BaCa (space group Fd3̄m) was studied in HSE06, where its conventional cell volume equals 848.2 Å³ and its number of formula units Z equals 8.
Within HSEsol, NaInSe2 (space group R-3m) is found to have a conventional cell volume (hexagonal axes) of 281.2 Å³, a number of formula units Z of 3 and a volume per atom of 23.43 Å³.
AgPN₂ (space group I4̄2d) was studied in r2SCAN, where its conventional cell volume equals 176.5 Å³, its number of atoms in the cell equals 16 and its volume per atom equals 11.03 Å³.
Within r2SCAN, ordered Si₀.₁₂₅Ge₀.₈₇₅O₂ (space group P1) is found to have a conventional cell volume (24 atoms) of 310.0 Å³.
Within PBEsol, Ti₃Hf (space group P6₃/mmc) is found to have a conventional cell volume of 143.7 Å³ and a number of formula units Z of 2.
KRhP₄O₁₂ (space group C2/m) was studied in r2SCAN, where its conventional cell volume equals 1054 Å³ and its number of formula units Z equals 4.
stibioclaudetite (SbAsO₃) was studied in HSE06+D3, where its conventional cell volume (Z = 4) equals 310.0 Å³ and its volume per atom equals 15.50 Å³.
Within r2SCAN, Y₃RuAu₂ (space group P4/mmm) is found to have a conventional cell volume of 131.1 Å³ and a number of formula units Z of 1.
Na₂KAt₃ (space group P3̄m1) was studied in LDA, where its conventional cell volume (Z = 1) equals 221.2 Å³ and its volume per atom equals 36.87 Å³.
Within PET-MAD-S 1.6 (machine-learned potential), FrScTe₂ (space group P6₃/mmc) is found to have a conventional cell volume (Z = 2) of 294.3 Å³.
Co₄PtPd₃ (space group R3m) was studied in MACE-MPA-0 (machine-learned potential), where its conventional cell volume (hexagonal axes, 24 atoms) equals 323.3 Å³.
Within r2SCAN, NbIr4Al5 (space group P4/mmm) is found to have a conventional cell volume (10 atoms) of 140.5 Å³.